Calculated properties

r2SCAN predicts that K₂SrOsO₅ [#71] has a formation energy relative to the convex hull of 34 meV atom⁻¹, a cohesive energy (E_coh) of 4.74 eV atom⁻¹, a ρ of 5.28 g/cm³ and a ΔH_f (incl. SOC) of -1.876 eV atom⁻¹.
HSE06 predicts that Hg₃CdTe₄ [#215] (remark: without spin-orbit coupling) has a theoretical band gap E_g of 0.33 eV.
r2SCAN+rVV10 gives Y(HSeO₃)(SeO₃)·2H₂O [#19] a 4d orbital population per Y atom (occupied states) of 1.1, a normalized first moment of the occupied Y 4d projected density of states about the VBM of -3.10 eV, a 1s orbital population per H atom (occupied states) of 0.4, a normalized first moment of the occupied H 1s projected density of states about the VBM of -6.32 eV, a 4p orbital population per Se atom (occupied states) of 2.1 and a normalized first moment of the occupied Se 4p projected density of states about the VBM of -4.50 eV.
HSE06 gives La3GaSe6 [Cmc21] a theoretical E_g (direct) of 2.55 eV, a ρ of 5.39 g/cm³ and an E_hull (compound itself excluded from the hull) of -4 meV atom⁻¹.